Computed values

| compound | space group | system | theory | remark | result | expt. |
|---|---|---|---|---|---|---|
| beta-HgS | F-43m | +2% equibiaxial strain in (001) | PET-OMAD-S+D3(BJ) (machine-learned potential) | - | min. optical phonon freq. at Γ (imag. as negative) 168.0 1/cm | - |
| WMoN | P4/nmm | - | SevenNet-0 (machine-learned potential) | - | min. optical phonon freq. at Γ (imag. as negative) 72.14 1/cm | - |
| Mo5Pt | Cmmm | - | PBEsol | - | min. optical phonon freq. at Γ (imag. as negative) 60.90 1/cm | - |
| Ti2CoAl5 | P4/mmm | - | EAM (force field) | - | min. optical phonon freq. at Γ (imag. as negative) 103.0 1/cm | - |
| AlPTeSe3 | P1 | - | PBEsol+D3 | - | min. optical phonon freq. at Γ (imag. as negative) 57.65 1/cm | - |
| SiHF3 | Cmc21 | pressurized to 6 GPa | HSE06+D3 | - | min. optical phonon freq. at Γ (imag. as negative) 80.27 1/cm | - |
| V4FeW3 | Im-3m | sheared by +5.4% between the [110] and [001] axes | HSE06 | - | min. optical phonon freq. at Γ (imag. as negative) 125.2 1/cm | - |
| GaAl4PAs4 | Imm2 | pressurized to 1.5 GPa | PBEsol | - | min. optical phonon freq. at Γ (imag. as negative) 72.22 1/cm; direction-averaged optical dielectric constant 9.749; directionally averaged long-wavelength refractive index 3.122 | - |
| Zr2CoAl8 | P4/mmm | - | MACE-MPA-0 (machine-learned potential) | - | min. optical phonon freq. at Γ (imag. as negative) 115.5 1/cm | - |
| Ga5P2AsSb2 | R3m | - | PET-MAD-S 1.6 (machine-learned potential) | - | min. optical phonon freq. at Γ (imag. as negative) 39.65 1/cm; directionally averaged lattice thermal conductivity κ_L at 300 K 18.95 W/(m·K); basal-plane (⊥ c) lattice thermal conductivity at T = 300 K 22.04 W/(m·K); c-axis phonon thermal conductivity κ_ph at T = 300 K 12.75 W/(m·K); mean κ_lat of the monoisotopic crystal at T = 300 K 19.36 W/(m·K) | - |
| Sc2SbTe | R-3m | keeping the Sc2SbSe lattice | PBEsol | - | min. optical phonon freq. at Γ (imag. as negative) 144.9 1/cm; phonon-limited basal-plane resistivity at 300 K 18.28 uOhm cm; phonon resistivity ρ_ph parallel to c at T = 300 K 19.07 uOhm cm; λ_e-ph 0.292; electronic mean free path ℓ at 300 K 8.154 nm | - |
| Hf4Zr2InBi2 | Amm2 | - | PBEsol | - | min. optical phonon freq. at Γ (imag. as negative) 61.34 1/cm | - |
| Sc2SbSe | R-3m | - | SOGGA | - | min. optical phonon freq. at Γ (imag. as negative) 145.8 1/cm | - |
| Mg3Mn3Se4Te2 | P3m1 | +1% equibiaxial strain in (0001) | r2SCAN | not the ground state | min. optical phonon freq. at Γ (imag. as negative) 24.46 1/cm | - |
| Pb2CdI6 | P-31m | - | HSE06+D3 | - | min. optical phonon freq. at Γ (imag. as negative) 16.90 1/cm | - |
| Ba2IrCu | R3m | at 1 GPa | PBEsol | - | min. optical phonon freq. at Γ (imag. as negative) 60.06 1/cm | - |
| ZrNiCu4 | F-43m | - | HSE06 | - | min. optical phonon freq. at Γ (imag. as negative) 85.69 1/cm | - |
| Ti4Ag3Hg | I4/mmm | - | MACE-MPA-0 (machine-learned potential) | - | min. optical phonon freq. at Γ (imag. as negative) 67.52 1/cm | - |
| La2Si2O7 | C2/m | - | r2SCAN | - | min. optical phonon freq. at Γ (imag. as negative) 45.31 1/cm; direction-averaged optical dielectric constant 3.175; directionally averaged long-wavelength refractive index 1.782 | La2Si2O7 (phase not stated): refractive index = 1.762 (at 589 nm, greatest principal value) |
| Zr4V4Al3Ga | Amm2 | - | PBEsol | - | min. optical phonon freq. at Γ (imag. as negative) 45.10 1/cm | - |
| VFeB2 | Amm2 | pressurized to 10 GPa | PET-OMat-S (machine-learned potential) | - | min. optical phonon freq. at Γ (imag. as negative) 284.9 1/cm | - |
| AuPbAs | P3m1 | - | r2SCAN | - | min. optical phonon freq. at Γ (imag. as negative) 46.30 1/cm | - |
| Ba2LaFeO6 | Fm-3m | - | BLYP | not the ground state | min. optical phonon freq. at Γ (imag. as negative) -34.01 1/cm | - |
| Sn4GeSi3 | R3m | +2.25% shear strain between [1-100] and [0001] | SevenNet-l3i5 (machine-learned potential) | - | min. optical phonon freq. at Γ (imag. as negative) 21.92 1/cm | - |